Simulation summary

| compound | symmetry | functional | result |
|---|---|---|---|
| In2GaAlSe6 | P-6m2, no. 187 | PBE | cell volume V 256.2 Å³; number of formula units Z 1 |
| SrMoSiO6 | P-1 | r²SCAN | volume of the conventional unit cell 1079 Å³; number of formula units Z 8; volume per atom 14.99 Å³ |